DFT results

Within r²SCAN, In4YCa3 [#123] is found to have a modulus of rigidity of 23.6 GPa, a tensile modulus of 59.7 GPa, a Poisson's ratio of 0.27, a volumetric mass density of 4.99 g cm⁻³, a bulk modulus under hydrostatic loading of 42.5 GPa and a universal anisotropy index A^U of 3.4.
Within r²SCAN, GaAuPt3Ba [#187] is found to have a modulus of rigidity of 39.5 GPa, a tensile modulus of 108 GPa, a Poisson's ratio of 0.36, a volumetric mass density of 13.7 g cm⁻³, a bulk modulus under hydrostatic loading of 126 GPa and a universal anisotropy index A^U of 0.27.
Within r²SCAN, Ir8Ca4P7 [#11] is found to have a modulus of rigidity of 66.0 GPa, a tensile modulus of 176 GPa, a Poisson's ratio of 0.33, a volumetric mass density of 9.94 g cm⁻³, a bulk modulus under hydrostatic loading of 174 GPa and a universal anisotropy index A^U of 0.09.
Within r²SCAN, LaSiO3 [P21/c] is found to have a modulus of rigidity of 50 GPa and a tensile modulus of 131 GPa.
ZnSrF4 [#14] was studied in r²SCAN, where its modulus of rigidity equals 30.4 GPa, its tensile modulus equals 81.0 GPa, its Poisson's ratio equals 0.33, its volumetric mass density equals 4.61 g cm⁻³, its bulk modulus under hydrostatic loading equals 79.1 GPa and its universal anisotropy index A^U equals 0.84.
Within r2SCAN+rVV10, Bi3In4Cs [#167] is found to have a modulus of rigidity of 15 GPa and a tensile modulus of 38 GPa.
Within r2SCAN+U, Ni2CdTeO6 [#146] is found to have a modulus of rigidity of 63 GPa and a tensile modulus of 169 GPa.
Within r2SCAN+rVV10, SnY2Se4 [#12] is found to have a modulus of rigidity of 22.6 GPa, a tensile modulus of 58.2 GPa, a Poisson's ratio of 0.29, a volumetric mass density of 4.97 g cm⁻³, a bulk modulus under hydrostatic loading of 45.1 GPa and a universal anisotropy index A^U of 0.20.